{"compound": "PdPt3", "space_group": "Pm-3m", "method": "PBEsol", "unit-cell volume (Z = 1) [Å³]": 59.62, "volume per atom [Å³]": 14.91}
{"compound": "In2S3", "space_group": "R-3", "method": "MACE-MPA-0 (machine-learned potential)", "unit-cell volume (hexagonal axes, Z = 6) [Å³]": 703.7}
{"compound": "SrTaO2N", "space_group": "Pmc21", "method": "r2SCAN", "unit-cell volume (Z = 2) [Å³]": 132.4}
{"compound": "tetragonal Sr2ZrTiO6", "space_group": "I4/m, #87", "method": "AM05+U", "unit-cell volume [Å³]": 259.6, "number of atoms in the cell": 20, "volume per atom [Å³]": 12.98}
{"compound": "tetragonal Mg4SiGe", "space_group": "P4/mmm, #123", "method": "PET-OMat-S (machine-learned potential)", "unit-cell volume [Å³]": 130.2, "number of formula units Z": 1, "volume per atom [Å³]": 21.70}
{"compound": "Fe3MnPtNi", "space_group": "P4mm", "method": "PBEsol", "remark": "doubtful", "unit-cell volume [Å³]": 69.62, "number of atoms in the cell": 6}
{"compound": "orthorhombic HfPtGe", "space_group": "Pnma, #62", "method": "PBEsol", "unit-cell volume (12 atoms) [Å³]": 198.3, "volume per atom [Å³]": 16.52}
{"compound": "rhombohedral Zn7O6S", "space_group": "R3, #146", "method": "r2SCAN", "unit-cell volume (hexagonal axes, Z = 3) [Å³]": 531.7, "volume per atom [Å³]": 12.66}
{"compound": "orthorhombic Sr2AuGe", "space_group": "Amm2, #38", "method": "rev-vdW-DF2", "unit-cell volume [Å³]": 239.5, "number of atoms in the cell": 8, "volume per atom [Å³]": 29.94}
{"compound": "triclinic C24H26N6O4", "space_group": "P-1, #2", "method": "r2SCAN+rVV10", "unit-cell volume (Z = 1) [Å³]": 515.4}
{"compound": "hexagonal Os2B3", "space_group": "P6_3/mmc, #194", "method": "r2SCAN", "unit-cell volume [Å³]": 95.60, "number of atoms in the cell": 10}
{"compound": "orthorhombic AuS2Cl", "space_group": "C222_1, #20", "method": "rVV10", "unit-cell volume (16 atoms) [Å³]": 401.3}
{"compound": "tetragonal BaAuAl", "space_group": "P4/nmm, #129", "method": "r2SCAN", "unit-cell volume [Å³]": 168.2, "number of atoms in the cell": 6}
{"compound": "Sc2Pd9In", "space_group": "P4/mmm", "method": "r2SCAN", "unit-cell volume (Z = 1) [Å³]": 189.6}
{"compound": "rhombohedral Cs4SrSn3Se9", "space_group": "R3, #146", "method": "r2SCAN+rVV10", "unit-cell volume (hexagonal axes, Z = 3) [Å³]": 1780, "volume per atom [Å³]": 34.91}
{"compound": "rhombohedral Ga3Ge3RuSi2AsO8", "space_group": "R3, #146", "method": "r2SCAN", "unit-cell volume (hexagonal axes) [Å³]": 764.1, "number of formula units Z": 3}
{"compound": "CrNiB", "space_group": "Cmcm", "method": "r2SCAN", "unit-cell volume (Z = 4) [Å³]": 112.1, "volume per atom [Å³]": 9.340}
{"compound": "MnGa2Se4", "space_group": "I-4", "method": "HSE06", "unit-cell volume (14 atoms) [Å³]": 358.1}
{"compound": "PtNb2Se6", "space_group": "C2/m", "method": "rev-vdW-DF2", "unit-cell volume (18 atoms) [Å³]": 395.1, "volume per atom [Å³]": 21.95}
{"compound": "orthorhombic BeCdPo2", "space_group": "Pmn2_1, #31", "method": "HISS+SOC", "unit-cell volume [Å³]": 247.3, "number of atoms in the cell": 8}
{"compound": "Bi4AuMo2ReO16", "space_group": "P2", "method": "r2SCAN", "unit-cell volume (48 atoms) [Å³]": 697.0}
{"compound": "AgAlSiS4", "space_group": "I-4", "method": "LDA", "unit-cell volume (14 atoms) [Å³]": 277.3, "volume per atom [Å³]": 19.81}
{"compound": "rhombohedral Sb2Se2Te", "space_group": "R-3m, #166", "method": "PBE+D4", "unit-cell volume (hexagonal axes) [Å³]": 421.6, "number of atoms in the cell": 15, "volume per atom [Å³]": 28.11}
{"compound": "Pt2NiCu3", "space_group": "C2/m", "method": "PBEsol", "unit-cell volume [Å³]": 150.5, "number of atoms in the cell": 12}
{"compound": "tetragonal KAgZn2F6", "space_group": "P4/mmm, #123", "method": "PET-MAD-S 1.6 (machine-learned potential)", "unit-cell volume [Å³]": 129.2, "number of atoms in the cell": 10, "volume per atom [Å³]": 12.92}
{"compound": "C14H10BrN3O3", "space_group": "P1", "method": "r2SCAN+rVV10", "unit-cell volume [Å³]": 325.2, "number of atoms in the cell": 31}
{"compound": "hexagonal Mg2InN", "space_group": "P6_3/mmc, #194", "method": "PET-OMAD-S (machine-learned potential)", "unit-cell volume [Å³]": 132.8, "number of atoms in the cell": 8}
{"compound": "body-centered cubic titanium", "method": "PBE", "unit-cell volume (2 atoms) [Å³]": 34.51}
{"compound": "trigonal CdZn5Se4Te2", "space_group": "P31m, #157", "method": "SevenNet-l3i5 (machine-learned potential)", "unit-cell volume (12 atoms) [Å³]": 319.4, "volume per atom [Å³]": 26.62}
{"compound": "orthorhombic GaAlPAs", "space_group": "Pmm2, #25", "method": "rSCAN", "unit-cell volume [Å³]": 86.68, "number of formula units Z": 1}
{"compound": "rock-salt tin antimonide", "method": "PBEsol", "unit-cell volume (Z = 4) [Å³]": 225.8, "volume per atom [Å³]": 28.23}
{"compound": "hexagonal silver monochloride (AgCl)", "space_group": "P6_3mc, #186", "method": "SCAN", "unit-cell volume [Å³]": 105.5, "number of atoms in the cell": 4}